DFT results

compound; space group; case; method; remark; result
PtAg₃; R3̄m, No. 166; -; r2SCAN meta-GGA; -; "CIELAB lightness L* 86; CIE a* 0.00; b* coordinate in CIELAB colour space 16; metric chroma C*_ab 16"
Au₂AgZn; P4/mmm, No. 123; -; HSE06 hybrid DFT; -; softest optical mode frequency at q = 0 (negative if unstable) 61.79 1/cm
tetragonal NbIr(110)/tetragonal Sr₂TiO₄(001) junction; -; -; r2SCAN+rVV10; -; "shortest interatomic distance across the interface 1.99 Å; interface dipole barrier 3.45 eV"
C₁₂H₁₈N₄; P2₁/c, No. 14; -; r2SCAN+rVV10; -; "electron effective mass along a direction 2° from [100] 2.9 m_e; b-axis electron effective mass 4.7 m_e"
KTlRhF₆; P312, No. 149; -; r2SCAN meta-GGA; -; "electron DOS mass m_de 6.7 m_e; effective density of states for electrons at T = 300 K 4.3e+20 cm⁻³; spacing of the two lowest conduction bands in the spin channel of the CBM 2.22 eV; effective mass (holes) 19 m_e; hole density-of-states effective mass 18 m_e; N_V (300 K) 1.9e+21 cm⁻³"
ScPdGe; P6̄2m, No. 189; -; r2SCAN meta-GGA; -; "average interband ε_2 from 800 to 2500 nm 19.9; spectrally averaged (700–1350 nm) volume-normalised absorption of a small nanosphere in water 7.3 μm² per μm³; spectrally averaged (400–700 nm) volume-normalised absorption of a small nanosphere in water 15.1 μm² per μm³"
Mg6Bi2PN; Fm-3m; holes; HSE06 + spin-orbit coupling; -; "thermoelectric power (TEP) at 900 K with doping of 1e+18 per cubic centimetre 175 uV/K; thermoelectric power (TEP) at 900 K with doping of 1e+19 per cubic centimetre 351 uV/K; thermoelectric power (TEP) at 900 K with doping of 1e+20 per cubic centimetre 190 uV/K; thermoelectric power (TEP) at 900 K with doping of 1e+21 per cubic centimetre 102 uV/K"
Ti2Si5C7; R3m; -2.25% biaxial strain in the (0001) plane; optB88-vdW; -; calculated direct gap E_g,dir 1.020 eV
L12 VPd₃; -; -; r2SCAN meta-GGA; without LO-TO splitting; top zone-centre optical mode 218 1/cm
Er₅NiPb₃; P6₃/mcm, No. 193; -; r2SCAN meta-GGA; -; "shear modulus 37.8 GPa; elastic modulus 95.4 GPa; Poisson ratio 0.26; theoretical density 10.8 g/cc; bulk modulus 64.8 GPa; universal anisotropy index (5G_V/G_R + K_V/K_R − 6) 0.13"
In₃Ga₃Se₄Te₂; -; two-dimensional crystal; DFT-LDA; doubtful; ionisation energy 5.69 eV
K₂Se₃; Cmc2₁, No. 36; -; HSE06 + spin-orbit coupling; -; "thermoelectric power of the undoped crystal parallel to the a axis at 900 K -813 uV/K; Seebeck coefficient along b at zero doping and T = 900 K 186 uV/K; Seebeck tensor component S_cc at 900 K without doping -597 uV/K"
Gd₂NiAs₂; P6₃/mmc, No. 194; -; DFT (PBEsol); -; calculated energy band gap 0.00 eV
BaCu2Sn2; P4/nmm; -; r2SCAN meta-GGA; -; "number of 5p electrons per tin atom in filled states 3.3; occupied Sn 5p band centre relative to E_F -2.38 eV"
Mn(PO4)(OH); P-1; -; r2SCAN+U shifted to the HSE06 gap; -; "n(0) 2.09; high-frequency dielectric constant 4.35; 589 nm refractive index 2.21; optical anisotropy Δn in the long-wavelength limit 0.080; birefringence value (Δn) at λ = 589 nm 0.114; energy at which direct absorption first reaches 1 per micrometre 2.85 eV"
L12 TiPt₃; -; +1% [111] uniaxial strain; PBEsol+DMFT; -; calculated energy band gap 0.00 eV
SrSWO₆; P3, No. 143; -; HSE06 hybrid DFT; -; bulk modulus B_0 48 GPa
La₂GeMoO₈; I4̄, No. 82; +0.8% (001) biaxial strain; HSE06 hybrid DFT; -; calculated energy band gap 3.91 eV
HfTiZr4In4; P4/m; -; DFT (PBEsol); -; softest optical mode frequency at q = 0 (negative if unstable) 66.63 1/cm
ε-InSe; P6̄m2, No. 187; -; r2SCAN+rVV10 shifted to the HSE06 gap; -; "calculated E_onset − E_g 0.10 eV; energy at which direct absorption first reaches 10 per micrometre 3.12 eV; direct absorption coefficient at 589 nm 2.6 per μm; maximum theoretical PV efficiency for a 0.5-micrometer-thick absorber (direct absorption only) 27.6 %"
amorphous TeO2; -; -; HSE06 hybrid DFT; a learned potential made the glass; calculated energy gap including localized tail states 3.92 eV
Fe₂Pd₃Au; P4/mmm, No. 123; -; r2SCAN meta-GGA; -; net spin moment 1.22 μB per atom
Co₆₇Fe₂₁Hf₁₂ glass; -; -; r2SCAN meta-GGA; "a learned potential made the glass; some cells are partly ordered"; mass per unit volume 9.78 g/cc
Nb₂S; C2/m, No. 12; -; r2SCAN meta-GGA; -; elastic constant C46 -7.1 GPa